Computed values

InAlN₂ (Cm, no. 8)
functional: PET-MAD-S 1.6+D3(BJ) (machine-learned potential)
cell volume V (24 atoms): 304.4 Å³
volume per atom: 12.68 Å³

Be(NO₃)₂ (I-42d, no. 122)
functional: r2SCAN+rVV10
cell volume V: 741.2 Å³
number of atoms in the cell: 36

BaCaPt (P4/nmm, no. 129)
functional: LDA
cell volume V (Z = 2): 173.8 Å³
volume per atom: 28.96 Å³

PmBiO₄ (C2/c, no. 15)
functional: r²SCAN
cell volume V (24 atoms): 336.5 Å³
volume per atom: 14.02 Å³

Na₂Ce₂US₆ (C2/m, no. 12)
functional: r2SCAN+rVV10
cell volume V (22 atoms): 574.6 Å³

Sr₃Zn₄In₂ (C2/m, no. 12)
functional: r²SCAN
cell volume V: 473.6 Å³
number of atoms in the cell: 18
volume per atom: 26.31 Å³

D022 VPt₃ (I4/mmm, no. 139)
functional: LAK
cell volume V (Z = 2): 122.6 Å³

In2Pa(PF6)F6 (R-3)
functional: r²SCAN
cell volume V (hexagonal axes, Z = 3): 785.3 Å³

HoCr₆Ge₄ (C2, no. 5)
functional: r²SCAN
cell volume V (22 atoms): 351.6 Å³

HfS₂ (Fm-3m, no. 225)
functional: SCAN
cell volume V (Z = 4): 236.1 Å³

Pd₇Al (Fm-3m, no. 225)
functional: PBE
cell volume V: 482.6 Å³
number of atoms in the cell: 32

SrTa₄Ru₅ (P4/mmm, no. 123)
functional: r²SCAN
cell volume V: 172.8 Å³
number of atoms in the cell: 10

NiSnSe₄ (C2/m, no. 12)
functional: r2SCAN+rVV10
cell volume V (12 atoms): 264.1 Å³

Ta₂NbMo (F-43m, no. 216)
functional: r²SCAN
cell volume V (16 atoms): 276.8 Å³

TlBi₁₆Mg₇O₄₈ (Fmmm, no. 69)
functional: PBEsol
cell volume V: 3756 Å³
number of atoms in the cell: 288
volume per atom: 13.04 Å³

As₂TeS₂ (C2, no. 5)
functional: r2SCAN+rVV10
cell volume V (10 atoms): 291.3 Å³

Zn₃BeS₄ (I-42m, no. 121)
functional: HSE06
cell volume V (16 atoms): 294.1 Å³

CsCl-type NpAs
functional: MACE-MPA-0 (machine-learned potential)
cell volume V: 42.83 Å³
number of atoms in the cell: 2

KRbNa2Cd2Te4 (C222)
functional: PBEsol
cell volume V: 662.5 Å³
number of atoms in the cell: 20

hcp Ag (P6₃/mmc, no. 194)
functional: EAM (force field)
cell volume V: 34.43 Å³
number of atoms in the cell: 2

AuGaNCl (R3m, no. 160)
functional: PET-OMAD-S (machine-learned potential)
cell volume V (hexagonal axes, Z = 3): 182.8 Å³

W₇Re (P-4m2, no. 115)
functional: GFN1-xTB (tight binding)
cell volume V (Z = 1): 140.4 Å³
volume per atom: 17.54 Å³

Al₄Si (I4/m, no. 87)
functional: PBEsol
cell volume V (Z = 2): 156.6 Å³

TaNb2Au6Al3 (Cmmm)
functional: PBEsol
cell volume V (24 atoms): 393.5 Å³

MoIr₅ (Amm2, no. 38)
functional: r²SCAN
cell volume V: 173.3 Å³
number of atoms in the cell: 12

SrCd3O4 (Pm-3m)
functional: PET-MAD-S 1.6 (machine-learned potential)
cell volume V (8 atoms): 112.1 Å³

Y₂Au₃Ga₅ (P-4m2, no. 115)
functional: r²SCAN
cell volume V (10 atoms): 192.7 Å³

MgIn2Te4 (P-42m)
functional: BLYP
cell volume V (7 atoms): 278.8 Å³

ilmenite-type CuVO₃ (R-3, no. 148)
functional: r2SCAN+rVV10
cell volume V (hexagonal axes): 292.5 Å³
number of atoms in the cell: 30

YNbO₄ (Imm2, no. 44)
functional: PBE
cell volume V: 266.3 Å³
number of formula units Z: 2

TiPt₈ (I4/mmm, no. 139)
functional: r2SCAN+rVV10
cell volume V: 269.6 Å³
number of atoms in the cell: 18
volume per atom: 14.98 Å³

MnNi14Cu (P4/mmm)
functional: r²SCAN
cell volume V (Z = 1): 171.7 Å³
volume per atom: 10.73 Å³